[r2SCAN meta-GGA] CaLa14Y in No. 123: magnetic moment = 0.00 μB/atom
[r²SCAN+rVV10] CsTl2VBr8 in No. 10: formation energy = -1.03 eV/atom
[r2SCAN meta-GGA] monazite-type neodymium(III) arsenate: shear modulus = 53.5 GPa, Young's modulus = 139 GPa, Poisson ratio = 0.30, density = 5.89 g/cm³, hydrostatic bulk modulus = 115 GPa, universal anisotropy index = 0.43
[DFT (PBEsol)] Y3Hf2ZrP6 in No. 12: bulk modulus = 120 GPa
[DFT (PBEsol)] Ga2TeSe2 in No. 1, (001) plane strained biaxially by -2.4%: hole mass (harmonic mean over directions) = 0.249 m_e, energy relative to the unstrained cell = 8.736 meV/atom, mean in-plane stress, positive in tension = -2.199 GPa
[r²SCAN + SOC] Fe6Ge2C in P4/mmm: orbital moments (spins along a, C) = -0.002 μB
[HSE06 hybrid DFT] ZrTiRu4Sn2 in P4/mmm: calculated least direct gap = 0.59 eV, density = 10.29 g/cm³, energy above competing phases = 7 meV/atom
[r²SCAN with HSE06 band edges] Rh–CdSe(000-1) interface (remark: this method failed a lab check: a barrier's change between two contacts on one III–V crystal; this method failed a lab check: a barrier's change between two nitrides or other such compounds on Si or Ge): electron barrier = 0.24 eV, hole barrier = 1.17 eV
[r²SCAN+rVV10] Na2PmHoSe4 in No. 10: electron density of states mass = 0.92 m_e, effective density of conduction states at 300 K = 2.2e+19 per cm³, distance to the next conduction band = 0.03 eV, hole mass = 0.84 m_e, hole density of states mass = 1.5 m_e, effective density of valence states at 300 K = 4.8e+19 per cm³
[r2SCAN meta-GGA] CrZr23N12 in No. 25: magnetic moment = 0.00 μB/atom
[r2SCAN meta-GGA] SrNbF7 in No. 11: vibrational free energy (50 K) = 54 meV/atom, vibrational free energy (100 K) = 51 meV/atom, vibrational free energy (200 K) = 39 meV/atom, vibrational free energy (298 K) = 17 meV/atom, vibrational free energy (600 K) = -86 meV/atom, vibrational free energy (1000 K) = -280 meV/atom
[HSE06 hybrid DFT] Tb3Cu3Sb4 in No. 220, Cu monovacancy (remark: 4f levels left out): transition level above valence band (0/-1) = 0.01 eV, transition level below conduction band (0/-1) = 0.56 eV
[SevenNet-l3i5 (machine-learned potential)] Rh2CdZn3 in Cmmm (remark: doubtful: it relaxed to a cell whose proportions differ from the given one's by over 8%; without LO-TO splitting): highest zone-center phonon = 229 cm-1
[DFT-LDA] In3SnBi in No. 11 (remark: doubtful: it includes the strain energy of another functional's geometry): formation energy = 0.04 eV/atom
[r²SCAN+U] BiMnWO6 in Cc, at 600 K: cubic forces at classical thermal displacements percent of harmonic = 22, four phonon percent of heat carrying phonons scattering = 18, tunnelling percent of conductivity = 54
[r2SCAN meta-GGA] Y2InSn in No. 11: states at Fermi level with spin-orbit coupling = 0.68 per eV per atom
[r²SCAN+rVV10] Pnma GdScO3(110)/P63mc ZnO(10-10) stack: work of separation = 1.65 J/m², shortest distance across = 1.96 Å, interface dipole = -0.787 eV
[r2SCAN meta-GGA] Cr2TiTa2C5 in No. 160, Nb-on-Ti substitution, 1/4 substitution (remark: not the ground state): substitution energy = 0.65 eV
[r2SCAN meta-GGA] Li5BO4 in No. 61, (110) slab: surface energy = 0.84 J/m2
[HSE06 hybrid DFT] AgSnTeSe in R-3m: calculated band gap = 0.00 eV
[rSCAN] CaAg2Se2 in No. 164 (remark: doubtful: it includes the strain energy of another functional's geometry): formation energy = -0.97 eV/atom
[r²SCAN+U] Al3VO6 in No. 146: shear modulus = 124 GPa, Young's modulus = 320 GPa
[r2SCAN meta-GGA] CaRh2In5 in No. 71: volume = 22.5 Å³/atom
[HSE06 hybrid DFT] IrBiSb in No. 14: calculated least direct gap = 0.61 eV, calculated band gap with spin-orbit coupling = 0.28 eV, calculated least direct gap with spin-orbit coupling = 0.59 eV
[r²SCAN+rVV10] LaScC in No. 59: energy above hull = 50 meV/atom, cohesive energy = 5.78 eV/atom, density = 4.71 g/cm³
[r2SCAN meta-GGA] PrIrP in No. 109: mean Bader charge (Pr) = 1.69 e, mean Bader charge (Ir) = -1.00 e, mean Bader charge (P) = -0.69 e
[RPA@r²SCAN] V2GaC in P63/mmc: formation energy = -0.56 eV/atom
[r2SCAN meta-GGA] Mg2Pt4CuSi3 in No. 115: unscreened plasma energy of free electrons = 4.30 eV, least unscreened plasma energy over polarisations = 3.42 eV, lowest plasmon = 18.81 eV, plasmonic quality −ε1/ε2 at 633 nm = 0.61, sunlight absorbed by an opaque piece = 35 %, daylight through a 10 nm film = 28 %
[r2SCAN meta-GGA] Y2Au6In in P-3m1: absorption of a small sphere in water (400 to 700 nm) = 26 μm²/μm³, absorption of a small sphere in water (700 to 1350 nm) = 4.1 μm²/μm³
[r2SCAN meta-GGA] B11 TiAg in P4/nmm: mean Bader basin volume (Ti) = 13.8 Å³, mean Bader basin volume (Ag) = 19.9 Å³
[r2SCAN meta-GGA] Ni2Pd5 in No. 139, (001) slab, outermost layer Pd, subsurface Pd, Pd and Ni: work function = 5.09 eV
[r2SCAN meta-GGA] La5Ru2Ga in No. 140: unscreened plasma energy of free electrons = 2.33 eV, least unscreened plasma energy over polarisations = 2.01 eV, lowest plasmon = 11.15 eV, plasmonic quality −ε1/ε2 at 633 nm = 0.26, sunlight absorbed by an opaque piece = 37 %, daylight through a 10 nm film = 19 %